PbSnCdSe3 (P21/m) by DFT (r2SCAN) => unit cell volume (Z = 2) 367.0 Å³
C15 ZrW2 by r2SCAN+rVV10 => unit cell volume 441.1 Å³, number of formula units Z 8